DFT results

Crystal  Space group  Functional  Result
CaZn2GaAl  No. 44  GGA-PBEsol  unit-cell volume (Z = 2) 184.8 Å³; volume per atom 18.48 Å³
cupric molybdate  No. 14  r²SCAN  unit-cell volume (48 atoms) 624.0 Å³; volume per atom 13.00 Å³
ordered Mg0.25Zn0.75Te0.25Se0.75  No. 6  r²SCAN  unit-cell volume 200.5 Å³; number of atoms in the cell 8
ytterbium oxysulfide  No. 164  r²SCAN  unit-cell volume (5 atoms) 76.59 Å³
ordered AlAs0.5P0.5  No. 115  SevenNet-0+D3(BJ) (machine-learned potential)  unit-cell volume (4 atoms) 85.90 Å³; volume per atom 21.47 Å³
Ti4NiCu3  No. 99  HSE  unit-cell volume 112.0 Å³; number of atoms in the cell 8
ordered ScIn0.5Ga0.5Se3  No. 164  PET-MAD-S 1.6 (machine-learned potential)  unit-cell volume (10 atoms) 260.4 Å³; volume per atom 26.04 Å³
Ba3La  Cmmm  MS1  unit-cell volume 444.6 Å³; number of atoms in the cell 8